Calculated properties

DFT-r2SCAN predicts that Zr₃Ni₄Ge₄ (Immm, No. 71) has a CIE L* of 76, a CIELAB a* of 0.00, a CIELAB b* of 1 and a chroma C* of 1.